Computed values

## CsSnIO6 [Imma]
DFT (r2SCAN) results
volume of the unit cell (36 atoms): 556.2 Å³